Computed values

trigonal Lu₃P₂Se (P-3m1) by isotropic Eliashberg theory in r²SCAN → superconducting temperature by isotropic Eliashberg theory in r2SCAN 0.0 K
tetragonal Sn₄Au (I4₁/a), (001) facet, terminated by a half layer of Au, with 2 Sn beneath by DFT-r2SCAN → surface energy 0.28 J/m²
tetragonal Co₂TeO₆ (P4₂/mnm), absolute temperature 300 K by r²SCAN+U → frequency below which heat is carried in 100 nm grains (50%) 149 cm-1, frequency below which heat is carried in 100 nm grains (90%) 307 cm-1
hexagonal ordered EuZnGe₀.₅Si₀.₅ (P-6m2) by DFT-HSE06 → calculated band gap 0.00 eV
ThCr2Si2-type Ir₂YSi₂ by DFT-r2SCAN → rms displacement at 298 K (Y, c) 0.068 Å, rms displacement at 298 K (Y, perpendicular to c) 0.072 Å, rms displacement at 298 K (Ir, c) 0.064 Å, rms displacement at 298 K (Ir, perpendicular to c) 0.049 Å, rms displacement at 298 K (Si, c) 0.061 Å, rms displacement at 298 K (Si, perpendicular to c) 0.062 Å
orthorhombic OsTe₂ (Pnnm) by r²SCAN with spin–orbit coupling (remark: The undoped crystal's own electrons and holes change the coefficient by 10 μV/K or more up to 10¹⁹ per cm³ at 900 K, and the second set's often at heavier doping and lower temperature too. Those values hang on the gap, and on giving electrons and holes the same relaxation time. r2SCAN usually makes a gap too narrow. HSE06 gives these bands a gap of 1.07 eV) → undoped conductivity over relaxation time (a, 600 K) 0.0067 ×10¹⁸ per Ω m s, undoped conductivity over relaxation time (a, 900 K) 0.13 ×10¹⁸ per Ω m s, undoped conductivity over relaxation time (b, 600 K) 0.0037 ×10¹⁸ per Ω m s, undoped conductivity over relaxation time (b, 900 K) 0.078 ×10¹⁸ per Ω m s, undoped conductivity over relaxation time (c, 600 K) 0.0055 ×10¹⁸ per Ω m s, undoped conductivity over relaxation time (c, 900 K) 0.12 ×10¹⁸ per Ω m s
rhombohedral GaIrRuCr (R3m), under uniaxial strain of +2% in the [1-100] direction by DFT-r2SCAN → energy relative to the unstrained cell 6.000 meV/atom, uniaxial stress, positive in tension 6.986 GPa
NaAgSb2 (Pna21), temperature: 300 by DFT-r2SCAN → lattice thermal conductivity along c at 300 K by the Boltzmann equation in r2SCAN 1.10 W/(m K)
orthorhombic Al₄Zn₂La (Cmmm) by DFT-r2SCAN → permittivity at 633 nm (ε1) -17, permittivity at 633 nm (ε2) 32
orthorhombic TiHf₂GeO₈ (Pmmm), V_O× (next to 1 Hf and 2 Ti), calculated in a cell of 36 atoms by DFT-PBEsol (remark: doubtful: the moment doesn't fit the electron count, so bands are partly filled on this k-mesh) → net spin moment of the cell 0.778 μB, largest spin moment on one atom 0.290 μB
hexagonal Zn₃Ba₄F₁₄ (P-62m) by DFT-r2SCAN → mean electron mass 0.58 electron masses
rhombohedral Mn₂Ag₂NiO₆ (R3), under an applied pressure of 6 GPa by r²SCAN+rVV10 → largest spin moment on one atom 2.806 μB
orthorhombic ZnIrSc (Cmcm) by DFT-r2SCAN → volume 16.7 Å³ per atom
rhombohedral As₈Te₃ (R-3m) by DFT-r2SCAN → density 5.80 g/cm³, cohesive energy 2.65 eV/atom, states at Fermi level 0.09 per eV per atom
tetragonal CuNiZrSi₂ (I-4m2), under uniaxial strain of -1.2% in the [100] direction by DFT-r2SCAN → lowest optical phonon at the zone centre (negative if imaginary) 165.3 cm⁻¹
orthorhombic Zn₄Cu₄Ca₃ (Immm) by DFT-r2SCAN → absorption of a small sphere in water (400 to 700 nm) 28 μm²/μm³, absorption of a small sphere in water (700 to 1350 nm) 2.9 μm²/μm³
chalcopyrite SnMgAs₂, Snᵢ by r²SCAN+rVV10 with HSE06 band edges (remark: further charges may be stable) → unpaired electrons (charge +2) 0.00, unpaired electrons (charge +1) 1, unpaired electrons (charge 0) 0.00
triclinic Mo₂Hg₂O₇ (P-1) by DFT-r2SCAN → hole mass (at 16° from [1−10]) 1.0 m_e, hole mass (at 15° from [10−1]) 3.2 m_e, hole mass (at 12° from [111]) 11 m_e
monoclinic TlLiHPO₃ (C2), V_P by r²SCAN+rVV10 with HSE06 band edges → unpaired electrons (charge +1) 2, unpaired electrons (charge 0) 1, unpaired electrons (charge -1) 0.00, unpaired electrons (charge -2) 1, unpaired electrons (charge -3) 0.00
PdCu2Te6 (P-31m), +0.5% biaxial strain in the (0001) plane by r²SCAN-L → density of states within about 0.2 eV of the Fermi level 0.545 states/eV per atom
ZnMn2O6 (P-31m) by r²SCAN+U → magnetisation 0.53 T, spin polarisation at Fermi level 100 %
rhombohedral CdFeTiP₃O₁₂ (R3c) by r²SCAN+U → energy above hull 0.0 meV/atom, density 3.65 g/cm³
rhombohedral ordered In₀.₂Al₀.₈P₀.₂As₀.₈ (R3m) by MACE-MPA-0 (machine-learned potential) → lowest optical phonon at the zone centre (negative if imaginary) 39.66 cm⁻¹
monoclinic W₂InNaO₈ (P2/c) by r²SCAN+rVV10 → bulk modulus 100 GPa
CaV2Ga4 (I4/mmm) by AM05 → volume 15.9 Å³ per atom
monoclinic MnCoNiLi₃O₆ (C2) by DFT-PBE → energy of formation -1.59 eV per atom
cubic Be₃ZnTe₄ (P-43m), V_Zn by r²SCAN with HSE06 band edges (remark: further charges may be stable) → transition level above valence band (-1/-2) 0.90 eV, transition level below conduction band (-1/-2) 1.81 eV
Zn2InGaO5 (P63/mmc), electrons by HSE06 with spin–orbit coupling → Seebeck coefficient at 600 K (doping 1e+18 per cm³) -410 μV/K, Seebeck coefficient at 600 K (doping 1e+19 per cm³) -222 μV/K, Seebeck coefficient at 600 K (doping 1e+20 per cm³) -78 μV/K
tetragonal Al₅Co (I4/mcm) by linear response in r²SCAN → electron-phonon coupling λ 0.27
cubic SnZnPt (F-43m) by DFT-r2SCAN → width of the hyperbolic range of photon energy 0.00 eV, chroma C* 39, lightness L* 88, redness a* -1, yellowness b* 39, least plasma energy over polarisations 8.10 eV
P-3m1 SnS2(0001) on R-3m Sb2Te2Se(0001) by r²SCAN+rVV10 → work of separation 0.236 J/m², shortest distance across 3.59 Å, interface dipole 0.397 eV
hexagonal In₂PtMg₆ (P-62m) by DFT-HSE06 → calculated band gap 0.00 eV